[HSE06+D3(BJ)] W2MoS2Se2Te2 [P3m1]: lowest photon energy hν with α ≥ 10 μm⁻¹ = 1.627 eV, spectral reflectance at 589 nm = 38.54 %, n(589 nm) = 3.962, optical constant k at λ = 589 nm = 1.078, n(193 nm) = 1.793, optical constant k at λ = 193 nm = 2.262
[PBEsol, with the gap widened to HSE06's] zinc-blende AlP [F-43m]: optical dielectric constant ε∞ with the gap opened to match HSE06 = 7.3, static dielectric constant ε0 with a scissor correction to the HSE06 gap = 9.5
[SCAN] ScAgZnAl [F-43m], in the unit cell of ScCuZnAl: DOS within ~0.2 eV of EF = 0.260 states/eV per atom, mean Fermi velocity ⟨vF⟩ = 8.885 10⁵ m/s
[r²SCAN] Mg2IrSi [P63/mmc]: 5d-projected local density of states at the Fermi level per eV per iridium atom = 0.23, 3p-projected local density of states at the Fermi level per eV per silicon atom = 0.27